When Mn2FeSn (F-43m) is calculated with r2SCAN, the lowest optical phonon at the zone centre (negative if imaginary) is -97.18 cm⁻¹. When orthorhombic TaHfB₂ (Amm2) is calculated with r2SCAN, the states at Fermi level with spin-orbit coupling is 0.30 per eV per atom and the cohesive energy with spin-orbit coupling is 7.32 eV/atom. We ran r2SCAN on orthorhombic Ta₅Si (Cmmm) and found that its states at the Fermi level is 0.55 per eV per atom. When monoclinic PdSe₂O₅ (C2/c) is calculated with r2SCAN+rVV10 shifted to the HSE06 gap, the refractive index at 589 nm (at 7° from a) is 2.10, the refractive index at 589 nm (along b) is 2.13 and the refractive index at 589 nm (nearly perpendicular to the ab plane) is 2.14.